DFT results

BiMg2InO6 (R3), electrons; r2SCAN + SOC; 600 K Seebeck coefficient when doped to 1e+18 carriers per cubic centimeter: -453 uV/K; 600 K Seebeck coefficient when doped to 1e+19 carriers per cubic centimeter: -259 uV/K; 600 K Seebeck coefficient when doped to 1e+20 carriers per cubic centimeter: -99 uV/K
Ba2MgBi2 (Cmc21), -0.8% uniaxial strain along [010]; GGA-PBEsol; computed bandgap energy: 0.51 eV
As₄Ca₃Cu₂Zn₂ (#164), Li on the Zn site, in the growth that favours it most; r2SCAN with HSE06 band edges (remark: Its formation energy is below zero at every Fermi level, so either the crystal takes up this defect in bulk, or a competing phase that would limit it isn't listed); E_f(q = 0, E_F = E_VBM): -0.65 eV; E_f(q = -1, E_F = E_VBM): -0.64 eV
Mo₂TaW (#71); r²SCAN; principal component of the electric field gradient at the molybdenum site: -1.09 ×10²¹ V/m²; quadrupole asymmetry parameter for molybdenum: 0.81; absolute value of the nuclear quadrupole coupling constant of molybdenum: 0.582 MHz; Mo NQR frequency ν_NQR (highest line): 0.159 MHz